First-principles data

| Crystal | Space group | Case | Method | Remark | Result | experimental value |
|---|---|---|---|---|---|---|
| CrNi3Ir | P21/m, no. 11 | 193Ir Mössbauer spectrum | r2SCAN | - | Ir Mössbauer isomer shift with respect to iridium metal 1.08 mm/s | - |
| Fe2Te3Se | Pm, no. 6 | - | r2SCAN | - | C44 27.4 GPa; C55 35.8 GPa; C66 25.0 GPa; C15 -0.7 GPa; C25 -3.0 GPa; C35 -5.1 GPa | - |
| Li2GaAlSi2O8·2H2O | P21 | - | r2SCAN | - | average net Bader charge per Li atom 0.90 e; average net Bader charge per Ga atom 2.01 e; average net Bader charge per Al atom 2.58 e; average net Bader charge per H atom 0.62 e; average net Bader charge per Si atom 3.33 e; average net Bader charge per O atom -1.55 e | - |
| BiAlO3 | Pcca, no. 54 | - | r2SCAN | - | main component V_zz of the EFG tensor at Bi -51.2 ×10²¹ V/m²; Bi-site field-gradient asymmetry parameter 0.09; Bi quadrupolar coupling magnitude 522 MHz; maximum bismuth nuclear quadrupole resonance (NQR) frequency 87.0 MHz; main component V_zz of the EFG tensor at Al -1.39 ×10²¹ V/m²; Al-site field-gradient asymmetry parameter 0.19 | - |
| Pnma Co2Si(101) on P42/mnm SnO2(110) | - | - | r2SCAN+rVV10 | this method failed a lab check: work of separation | work of interfacial separation 2.09 J/m2 | - |
| MnGaGe | P4/nmm, no. 129 | - | PBEsol+DMFT | - | largest long-lived d-shell local moment in the paramagnetic state 2.472 Bohr magnetons; largest instantaneous d-electron local moment 2.943 Bohr magnetons | - |
| wurtzite GaN | P63mc, no. 186 | - | r2SCAN | - | frequency of the lowest Γ-point optical mode (negative values denote imaginary frequencies) 142.6 1/cm; average high-frequency dielectric constant 5.427; directionally averaged lattice thermal conductivity κ_L at 300 K 232.8 W m⁻¹ K⁻¹; κ_L perpendicular to c at 300 K 236.2 W m⁻¹ K⁻¹; lattice thermal conductivity parallel to c (300 K) 226.1 W m⁻¹ K⁻¹; average lattice thermal conductivity of the isotopically pure crystal at 300 K 320.1 W m⁻¹ K⁻¹ | electronic permittivity 5.4 (wurtzite), thermal conductivity 2.3 W/(cm K) (wurtzite), thermal conductivity 2 W/(cm K), or 200 W/(m K) (single crystal, 1e+18 carriers per cm³, in the basal plane, 298 K, n-type, laser flash), thermal conductivity 200 W/(m K) (along c) |
| HfWSe4 | P-3m1, no. 164 | - | r2SCAN+rVV10 | - | volume per atom 22.7 A^3/atom | - |
| Sc2Rh5SiB2 | P4/mbm, no. 127 | - | HSE06 with spin–orbit coupling | - | intrinsic S_aa(300 K) -7 μV/K; intrinsic S_aa(600 K) -18 μV/K; intrinsic S_aa(900 K) -27 μV/K; intrinsic Seebeck coefficient along the c axis at 300 K -10 μV/K; intrinsic Seebeck coefficient along the c axis at 600 K -18 μV/K; intrinsic Seebeck coefficient along the c axis at 900 K -25 μV/K | - |
| cubic GaP | - | electron carriers | PBEsol on HSE06 bands | The power factor isn't converged with the carriers' mesh of wavevectors | drift mobility μ_d at T = 300 K 340 cm² V⁻¹ s⁻¹; density-of-states-weighted mobility at 300 K 540 cm² V⁻¹ s⁻¹; diffusion coefficient D at 300 K 8.8 cm²/s; transport relaxation time τ at 300 K 67 fs; percent of resistivity from LA and TA phonons (rounded to the nearest 5%) 55; conductivity mass (300 K) 0.35 m_0 | - |
| BaYIn | P4/nmm | - | r2SCAN | - | plasma frequency ω_p 0.79 eV; Fermi-surface rms average of v_F 2.10 ×10⁵ m/s; ρλ 192 ×10⁻¹⁶ Ω m²; minimum plasma frequency 0.67 eV; maximum Drude plasma frequency 0.99 eV; ρ_0λ along the best axis 153 ×10⁻¹⁶ Ω m² | - |
| LaOs2 on top of AlN(0001) | - | - | r2SCAN | - | interface energy E_int 1.26 J/m2 | - |
| C9H9Cl2N3O3S | P-1, no. 2 | - | r2SCAN+rVV10 | - | volume per atom 10.9 A^3/atom | - |
| MgHfIn2 | P4/mmm, no. 123 | - | r2SCAN | - | formation enthalpy -0.15 eV atom⁻¹ | - |
| CdHg2Te3 | I-4m2, no. 119 | (100) slab, 4.6-Å-thick slab | PBEsol | - | VBM depth below vacuum 5.13 eV | - |
| CoPtNiSi6 | P3m1 | - | HSE12s | - | calculated E_g 0.00 eV | - |
| Ni10Cu8O | P-3m1, no. 164 | - | r2SCAN | - | calculated E_g 0.00 eV | - |
| Sr3GeO | Imma, no. 74 | - | r2SCAN and r2SCAN+rVV10 | - | high-frequency relative permittivity 12.3; ionic dielectric constant 15.9; index of refraction 3.51; optical birefringence 0.108; below-bandgap Fresnel reflectance 0.309; electronic polarizability 23.9 Å³ per formula unit | - |
| Sc2NbRu5B2 | P4/mbm, no. 127 | 99Ru Mössbauer spectrum | r2SCAN | - | average isomer shift relative to Ru metal -0.13 mm/s | - |
| K2TiN2 | P-3m1, no. 164 | biaxial ε_∥ = +2.4%, (0001) plane | HSE06 | - | mean density of states in a window of roughly ±0.2 eV centred on E_F 0.375 states/eV per atom; strain energy 12.40 meV atom⁻¹; average in-plane stress (σ_xx + σ_yy)/2 (tensile > 0) 4.263 GPa | - |
| Pd3Ag2 | R-3m, no. 166 | - | r2SCAN | - | bulk elastic modulus 148 GPa | - |
| LiCuFeO4 | Imma, no. 74 | - | r2SCAN | - | magnetic moment per atom 0.00 μB per atom | - |
| Ba2AuZn3Al4 | P-4m2 | - | r2SCAN | - | DOS at the Fermi level 0.48 per eV per atom | - |
| Y3Fe5O12 | Ia-3d | - | r2SCAN+U | - | density 5.15 g/cm³; energy above the lowest-energy combination of other phases -4 meV atom⁻¹ | density 5.17 g/cm³ (cubic, single crystal, 298 K) |
| InGaZnO4 | P2/m, no. 10 | complex formed by a lithium-on-zinc substitution and a nitrogen-on-oxygen substitution, ordered mixed crystal | HSE06 | N_O(+4) may not be converged | pairing energy for (Li_{Zn}–N_{O})[3+] from Li_{Zn}[−] + N_{O}[4+] (positive means attraction) 0.93 eV | - |
| Ho4Ni13C4 | Cmmm, no. 65 | - | r2SCAN | - | CIELAB lightness 77; color coordinate a* 2; CIELAB b* 3; CIELAB chroma 4 | - |
| half-Heusler HfCoSb | - | carbon-on-antimony substitution | r2SCAN with HSE06 band edges | - | luminescence band width at 300 K for capture of an electron by the defect with charge 0 0.31 eV | - |
| α-quartz GeO2 | P3121, no. 152 | migration of the ruthenium interstitial, q = +2, unpaired electrons: 2 | HSE06 | If the spin changes on the way, to 4 unpaired electrons, the barrier in r2SCAN could be as low as 0.44 eV; If the spin changes on the way, to 4 unpaired electrons, the barrier in HSE06 could be as low as 0.42 eV | E_mig along [0 0 1] 0.64 eV | - |
| MoB4 | P63/mmc | - | PBEsol | - | volume per atom 8.1 A^3/atom | - |
| Cu2(AsO4)Cl | P21/m, no. 11 | - | r2SCAN+U | - | Néel point 24 K; T_MF 51 K; Curie–Weiss θ -24 K | - |
| La5Si2As | I4/mcm, no. 140 | - | r2SCAN | - | shear elastic modulus 27.1 GPa; Young modulus 69.8 GPa; lateral contraction ratio ν 0.29; density 6.06 g/cm³; B 52.8 GPa; A_U 0.39 | - |
| Au4ZnSn | P2/m | - | r2SCAN | - | Fermi-level DOS including spin-orbit effects 0.29 per eV per atom | - |